According to PET-MAD-S 1.6 (machine-learned potential), Pb6S3Se2Te [C2/m] has a unit cell volume of 699.9 Å³ and a number of atoms in the cell of 24.